DFT results

formula; symmetry; theory; plasma energy ħω_p [eV]; rms band velocity at the Fermi level [×10⁵ m/s]; resistivity–mean free path product (ρλ) [×10⁻¹⁶ Ω m²]; min. plasma freq. [eV]; ħω_p (max) [eV]; best-axis ρλ [×10⁻¹⁶ Ω m²]
Ti2TaC3 (titanium tantalum carbide); Pnma; r2SCAN; 5.16; 6.49; 12.5; 4.99; 5.49; 11.2
intermetallic MgCo5Ga4; P4/mmm; r2SCAN; 3.16; 4.13; 21.6; 2.66; 3.38; 18.9
Sc8Cu2Ga; C2/m; r2SCAN; 1.61; 1.62; 34.0; 1.16; 2.15; 21.9
LaPt3P; P4mm; r2SCAN; 3.84; 4.43; 16.0; 3.74; 4.03; 15.4